Calculations on rocksalt ytterbium(II) selenide with revPBE yield a unit cell volume (Z = 4) of 208.4 Å³.
With PBEsol, we obtain for Hg₂Sn (space group Fm3̄m) a unit cell volume (12 atoms) of 327.3 Å³ and a volume per atom of 27.28 Å³.
With PET-OMat-S (machine-learned potential), we obtain for Rh₂PdZn₃ (space group P4/mmm) a unit cell volume (6 atoms) of 83.99 Å³.
With PET-OMat-S (machine-learned potential), we obtain for FeCoPdNi (space group Pmmm) a unit cell volume (Z = 1) of 49.20 Å³ and a volume per atom of 12.30 Å³.
Calculations on ilmenite-type calcium metaplumbate (space group R3̄) with r2SCAN yield a unit cell volume (hexagonal axes) of 433.8 Å³ and a number of formula units Z of 6.
Calculations on Au₈Zn₃ (space group C2/m) with AM05 yield a unit cell volume (Z = 2) of 356.3 Å³.
With PBE+U, we obtain for Eu₂Zn₅Si₃ (space group P4mm) a unit cell volume of 190.3 Å³ and a number of atoms in the cell of 10.
With rigid-ion Morse (force field), we obtain for titanium(IV) oxide (space group P6₃/mmc) a unit cell volume of 279.3 Å³ and a number of formula units Z of 4.
Calculations on Sr₂ZnReO₆ (space group Fm3̄m) with PBEsol yield a unit cell volume of 495.1 Å³, a number of formula units Z of 4 and a volume per atom of 12.38 Å³.
Calculations on Tl2MnBr6 (space group Fm-3m) with PBEsol yield a unit cell volume of 1009 Å³, a number of atoms in the cell of 36 and a volume per atom of 28.03 Å³.
Calculations on Ir₂Pt₂Ni₃Al₇ (space group P4/mmm) with LDA yield a unit cell volume of 177.6 Å³ and a number of formula units Z of 1.
Calculations on W2N3 (space group P6322) with r2SCAN yield a unit cell volume (20 atoms) of 215.6 Å³ and a volume per atom of 10.78 Å³.
With r2SCAN, we obtain for AuPb₄ (space group Ccce) a unit cell volume of 583.0 Å³, a number of atoms in the cell of 20 and a volume per atom of 29.15 Å³.
With r2SCAN+rVV10, we obtain for B2 MgLi (space group Pm-3m) a unit cell volume of 39.91 Å³ and a number of atoms in the cell of 2.
Calculations on HfGe₅N₈ (space group I4̄) with PBE yield a unit cell volume of 348.2 Å³ and a number of formula units Z of 2.
With r2SCANh, we obtain for BaInI₂Cl (space group P6̄m2) a unit cell volume of 206.2 Å³ and a number of atoms in the cell of 5.
Calculations on Ir₅Pt₆Cu₄ (space group P3m1) with r2SCAN yield a unit cell volume (15 atoms) of 210.6 Å³.
Calculations on La2Ni3PtAs4 (space group P-4m2) with r2SCAN yield a unit cell volume (10 atoms) of 177.0 Å³.
Calculations on GeTeS (space group C2/c) with r2SCAN+rVV10 yield a unit cell volume of 728.9 Å³, a number of formula units Z of 8 and a volume per atom of 30.37 Å³.
With r2SCAN+rVV10, we obtain for NaTbCdTe₃ (space group Cmcm) a unit cell volume (24 atoms) of 755.0 Å³.
Calculations on Tl2SnTe (space group I-42d) with GAM yield a unit cell volume (16 atoms) of 726.5 Å³.
Calculations on Cs₃NbO₄ (space group Imm2) with WC yield a unit cell volume (Z = 2) of 402.1 Å³.
With PBEsol, we obtain for BaSrW₂O₈ (space group I4̄) a unit cell volume of 371.5 Å³ and a number of formula units Z of 2.
With r2SCAN+rVV10, we obtain for iron monosulfide (space group I4̄m2) a unit cell volume of 74.16 Å³ and a number of atoms in the cell of 4.